Formula & Space group & Case & Method & Result \\
\hline
Ti3W3Al2 & R32 & - & EAM (force field) & wavenumber of the lowest-lying optical phonon at the Brillouin zone centre (negative if imaginary) 106.2 cm-1 \\
NbZr₂HfN₄ & I4̄m2, #119 & - & DFT-r2SCAN & wavenumber of the lowest-lying optical phonon at the Brillouin zone centre (negative if imaginary) 116.2 cm-1 \\
In2GaN3 & P-3m1 & +3% biaxial strain in the (0001) plane & MACE-MPA-0 (machine-learned potential) & wavenumber of the lowest-lying optical phonon at the Brillouin zone centre (negative if imaginary) -70.65 cm-1 \\
NiAs-type scandium monotelluride & P6₃/mmc, #194 & uniaxially strained by +1.2% along [0001] & DFT-PBEsol & wavenumber of the lowest-lying optical phonon at the Brillouin zone centre (negative if imaginary) 118.4 cm-1; phonon-limited basal-plane resistivity at 300 K 56.82 μΩ·cm; c-axis resistivity due to electron-phonon scattering at 300 K 38.49 μΩ·cm; dimensionless electron–phonon coupling λel-ph 0.391; mean free path le of conduction electrons at 300 K 3.873 nm \\
AlYN₂ & P3m1, #156 & - & PET-OMAD-S (machine-learned potential) & wavenumber of the lowest-lying optical phonon at the Brillouin zone centre (negative if imaginary) 157.5 cm-1; mean phonon thermal conductivity κph at a temperature of 300 K 17.46 W m-1 K-1; in-plane (⊥ c) lattice thermal conductivity at 300 K 19.10 W m-1 K-1; lattice contribution to the c-axis thermal conductivity at 300 K 14.19 W m-1 K-1; mean phonon thermal conductivity κph at 300 K, excluding phonon-isotope scattering 17.47 W m-1 K-1 \\
Co₆WNb & P6̄m2, #187 & - & MACE-MPA-0 (machine-learned potential) & wavenumber of the lowest-lying optical phonon at the Brillouin zone centre (negative if imaginary) 107.1 cm-1 \\
RbLaS2 & R-3m & - & DFT-PBEsol & wavenumber of the lowest-lying optical phonon at the Brillouin zone centre (negative if imaginary) 68.58 cm-1; mean phonon thermal conductivity κph at a temperature of 300 K 3.072 W m-1 K-1; in-plane (⊥ c) lattice thermal conductivity at 300 K 3.665 W m-1 K-1; lattice contribution to the c-axis thermal conductivity at 300 K 1.886 W m-1 K-1; mean phonon thermal conductivity κph at 300 K, excluding phonon-isotope scattering 3.089 W m-1 K-1 \\
YScInN3 & I4mm & - & DFT-PBEsol & wavenumber of the lowest-lying optical phonon at the Brillouin zone centre (negative if imaginary) 108.2 cm-1 \\